r2SCAN+rVV10 predicts that orthorhombic VSbSe3 (space group Pnma, orthorhombic) has an E above hull of 0.0 meV atom⁻¹, a cohesive energy Ec of 3.83 eV atom⁻¹, a ρ of 5.72 g cm⁻³ and a heat of formation with spin-orbit effects included of -0.654 eV atom⁻¹.

r²SCAN gives trigonal NbZr2SiC4 (space group P3m1, trigonal) a D(E) averaged from about 0.2 eV below to about 0.2 eV above EF of 0.376 states/eV per atom.

r²SCAN gives a substitutional Lu impurity at the Y site in monoclinic Ba2YB2O6Cl (space group P21/m, monoclinic) (1 in 4) a calculated maximum bandgap in the neighbourhood of the Fermi energy of 4.761 eV and a calculated HOMO-LUMO gap of 4.761 eV.

SevenNet-0 (machine-learned potential) gives rhombohedral Hf5GeN8 (space group R-3m, rhombohedral) a formation energy from the elements of -1.38 eV atom⁻¹.

r2SCAN + SOC predicts that orthorhombic TlHgAsS3 (space group Cmce, orthorhombic) has an intrinsic electrical conductivity divided by the relaxation time at 900 K of 0.00070 ×10¹⁸ per Ω m s.

r²SCAN predicts that tetragonal GeSe2 (space group P41212, tetragonal) has a lowest Γ-point phonon frequency excluding acoustic modes (imaginary reported as negative) of 32.54 cm^-1, an average ε∞ of 7.120 and an isotropically averaged refractive index n(λ → ∞) of 2.668. Experiment gives GeSe2 (phase not stated) a refractive index of 3.32 (at 589 nm, greatest principal value).

SCAN0 gives In2SbAsS6Se2 (space group P1) (remark: doubtful: it includes the strain energy of another functional's geometry) a mixing energy relative to InAsS3Se and InSbS3Se in the P1 structure of 1.725 meV atom⁻¹.

PBEsol gives γ′-TiCo3 (+2.4% biaxial strain in the (110) plane) a magnetic moment per atom of 0.67 μ_B/atom.

r2SCAN+rVV10 gives Fm-3m Na2O(110) on P4/nmm WO3(001) an interface separation energy of 0.920 J m-2, a d_min (film–substrate) of 1.90 angstrom and a dipole potential step across the interface of -2.71 eV.

the Boltzmann equation for a metal (r2SCAN, scaled by Ziman's formula, with PBEsol's spin-orbit correction) gives orthorhombic Y-Pd-Sn compound YPdSn (space group Pnma, orthorhombic) a r2SCAN Ziman electron-phonon resistivity at 77 K, SOC-corrected where applicable of 7.11 μΩ·cm.

r²SCAN predicts that orthorhombic molybdenum chromium silicide MoCr2Si6 (space group C222, orthorhombic) (at 300 K) has a phononic part of the thermal conductivity of 19 W m-1 K-1, a κ_lat without phonon-isotope scattering of 20 W m-1 K-1, a κL at 100 nm grain size of 12 W m-1 K-1, a lattice thermal diffusivity αL of 6.9 mm²/s, a CV of 2.79 MJ/(m³ K) and a heat-capacity-weighted anharmonic linewidth (% of frequency) of 0.41.

r2SCAN shifted to the HSE06 gap predicts that LiAm(CN2)2 (space group P21/m) has a RI (long-wavelength limit) of 2.18, an ε_inf of 4.75, a RI at 589 nm of 2.51, a long-wavelength birefringence of 0.386, an optical birefringence at 589 nm of 0.494 and a photon energy at which the direct absorption coefficient reaches 1 μm⁻¹ of 2.20 eV.

r²SCAN gives monoclinic Mg-In-Ga compound Mg4In2Ga3 (space group C2/m, monoclinic) a volume per atom of 20.5 A^3/atom.

r²SCAN gives monoclinic Ba3B10O17Br2 (space group C2/c, monoclinic) an effective mass of electrons of 0.60 m0.

PBEsol+DMFT predicts that hexagonal Ni-Pd compound NiPd5 (space group P-62m, hexagonal) has a largest lasting magnetic moment of any d shell in the paramagnetic regime of 0.820 Bohr magnetons and a largest unscreened (instantaneous) d-shell local moment of 1.054 Bohr magnetons.

HSE06 gives orthorhombic Zn5MnO4(BO3)2 (space group Pmc21, orthorhombic) a calculated energy band gap of 0.19 eV.

r²SCAN predicts that VRu6Ir2 (space group Cmcm) has an rms group velocity of electrons at the Fermi energy of 3.45 10⁵ m/s, an ωp,a of 4.22 eV, an ωp,b of 4.07 eV and a Drude plasma frequency for E ∥ c of 4.00 eV.

r²SCAN gives tetragonal Sc-Rh-Pt-Ga compound ScRhPtGa (space group I-4m2, tetragonal) an ε2 at 3 eV excluding the intraband (Drude) term of 12 and an ε2 at 5 eV excluding the intraband (Drude) term of 11.

r2SCAN+rVV10 predicts that an orthorhombic thallium iron bromide TlFeBr3(001) slab (space group Pnma, orthorhombic) (22.6 Å film) has a surface ionization potential of 4.99 eV.

PBEsol gives Y3LuZn4P4O4 (space group Pm) a direction-averaged hole mass mh (harmonic mean) of 0.341 m0 and a mixing energy relative to LuZnPO and YZnPO in the R-3m structure of 0.384 meV atom⁻¹.

PET-OMAD-S (machine-learned potential) predicts that Zr substituting for Y (site 2 of 2) in Y3Zn2Ga4 (space group C2/m) (1 in 9) has a substitutional energy of 0.34 eV.

HSE06 predicts that Cl on Te's site next to Ga on Cd's site in zinc-blende CdTe (space group F-43m) has a spin magnetic moment in the +2 charge state of 0 Bohr magnetons and a spin magnetic moment in the 0 charge state of 0 Bohr magnetons.

r2SCAN+rVV10 predicts that TlAuUS3 (space group Cmcm) has an unsigned on-site spin magnetic moment (U, w/ SOC) of 1.77 Bohr magnetons.

r²SCAN gives tetragonal B2CS (space group I-42d, tetragonal) (at 600 K) a wavenumber below which vibrational modes carry 50% of the heat current of 236 cm^-1 and a wavenumber below which vibrational modes carry 90% of the heat current of 486 cm^-1.